Computed values

HSE06+D3 run on Li2CN2 in I4/mmm finished: net magnetic moment = 0.00 μB/atom
PBE run on strontium metatantalate in P3̄ finished: net magnetic moment = 0.00 μB/atom